crystal & symmetry & theory & remark & result \\
\hline
KVF6 & Fm-3m & GGA-PBE & - & total magnetic moment 0.00 μB/formula unit \\
rhombohedral Ge5Te6 & R-3m & r2SCAN meta-GGA & - & net moment 0.00 μB/formula unit \\
GdW3C4 & R3m & r2SCAN meta-GGA & the magnetic order is undecided & magnetic moment 7.18 μB/formula unit \\
MgCr2SnO6 & R3 & HISS & another spin order may be lower & net moment 6.0 μB/formula unit \\
C15 ZrV2 & - & revTPSS & - & total magnetic moment per formula unit 0.00 μ_B \\
rhombohedral InTa4S8 & R3m & r2SCAN meta-GGA & the magnetic order is undecided & total magnetic moment per formula unit 1.00 μ_B \\
orthorhombic CuMg14ZnO16 & Pmmm & r2SCAN+U & - & magnetic moment 0.00 μB/formula unit \\
orthorhombic VOBr & Pmmn & r2SCAN+rVV10 & - & net magnetic moment 0.00 μB per formula unit \\
monoclinic Pb4FeSb6S14 & P2_1/c & BLYP & it relaxed far from the starting structure; in its own antiferromagnetic order & magnetic moment 0.00 μB/formula unit \\
monoclinic Bi31MoAs16S32 & Pm & r2SCAN+rVV10 & the magnetic order is undecided & magnetic moment 3.00 μB per formula unit \\
monoclinic Ca2Gd2NiMnO8 & Cm & r2SCAN+U & - & magnetic moment 5.00 μB/formula unit \\
trigonal LiBiGeTe3 & P3m1 & r2SCAN+D4 & - & total spin moment per formula unit 0.00 μB \\
tetragonal K2SrNb2O7 & I4/mmm & r2SCAN+rVV10 & - & total spin moment per formula unit 0.00 μB \\
NaLiGa2S4 & I-4 & HSEsol & - & total spin moment per formula unit 0.00 μB \\
monoclinic Pd2SnRuTe6 & P2_1/m & r2SCAN+rVV10 & - & net moment 0.00 μB/formula unit \\
tetragonal Cu2Mn3Te4 & I-42m & r2SCAN+rVV10 & - & total magnetic moment 0.00 μB per formula unit \\
trigonal AcSiBr & P-3m1 & GGA-PBE & - & net magnetic moment 0.00 μB per formula unit \\
rhombohedral Ac2MgGeO6 & R-3 & SCAN & - & magnetic moment 0.00 μB per formula unit \\
cubic BaHfS3 & Pm-3m & r2SCAN+rVV10 & - & net moment 0.00 μB/formula unit \\
tetragonal CeSn & I4_1/amd & HSE06 hybrid DFT & doubtful: the run may have ended in a false, metastable or unconverged electronic or spin state; another spin order may be lower & magnetic moment per formula unit 1.13 μB \\
Sr3CuVN3 & P-3 & HSE06 hybrid DFT & - & total magnetic moment per formula unit 0.25 μB \\
cubic CaY3Te4 & Pm-3m & GGA-PBEsol & - & total magnetic moment 0.00 μB/formula unit \\
rhombohedral Fe2Cr3Se8 & R3m & LAK & another spin order may be lower & total spin moment 8.04 μB per formula unit \\
monoclinic Fe6Co4MnNi & C2/m & DFT-LDA & another spin order may be lower & total magnetic moment 25.02 μB per formula unit \\